According to r²SCAN, PtSn on a Ga2AsP(001) substrate has a specific interface energy γi of 0.84 J/m².
At the r2SCAN+U+rVV10 shifted to the HSE06 gap level, TlFeCl3 (C2/m) shows a refractive index at 589 nm in a direction 34° from the a axis of 1.91, an index of refraction along b at a wavelength of 589 nm of 1.95 and a refractive index n for 589 nm light polarised at 33° to the c axis of 1.96.
According to PBEsol+DMFT, Sc2Co3Ga (R-3m) has a largest local d moment surviving at long times in the paramagnet of 0.291 μB and a largest instantaneous d-electron local moment of 1.450 μB.
According to r²SCAN, UWN4 (P4/mmm) ((001) biaxial strain, ε = +1.5%) has a DOS near EF (about ±0.2 eV) of 0.338 states/eV per atom, a strain energy of 10.44 meV atom⁻¹ and an average in-plane stress (tensile positive) of 9.857 GPa.
At the Boltzmann equation in r2SCAN, with As's mass set to 31 level, Mg2AlAsN4 (Pmn2_1) (temperature: 300, mass of: As, mass: 31.0) shows an off-diagonal share of the phonon thermal conductivity at 300 K from r2SCAN Boltzmann transport with one atomic species assigned a different mass of 0.42 %, a relative weight of four-phonon processes in the scattering of heat-conducting phonons at 300 K after changing the mass of one atomic species (r2SCAN Boltzmann transport) of 2.2 %, a phonon mean free path at 50% cumulative lattice thermal conductivity at 300 K (BTE, r2SCAN, one element's mass changed) of 179.0 nm, a κL along a at 300 K (BTE, r2SCAN, one element's mass modified) of 88.49 W/mK, a b-axis lattice thermal conductivity at 300 K (BTE, r2SCAN) with the atomic mass of one element changed of 59.11 W/mK and a κph ∥ c (300 K, phonon BTE, DFT-r2SCAN, modified mass for one element) of 82.82 W/mK.
According to GGA-PBEsol, Mn_Ca in Ca2Ga2O5 (Ima2) (1/8 substitution) has a total spin moment per cell of 5 μB and a maximum atom-resolved spin moment of 4.207 μB.
At the r²SCAN level, ordered LaAu2Sn1.5Ge0.5 (P-4m2) shows a calculated band-gap energy (incl. SOC) of 0.00 eV.
According to r²SCAN, Zr6Pt16Al7 (Fm-3m) has a G of 78.2 GPa, an elastic modulus (E) of 207 GPa, a transverse contraction ratio of 0.33, a crystal density of 13.6 g/cm3, an inverse volume compressibility of 200 GPa and a universal anisotropic index of 0.07.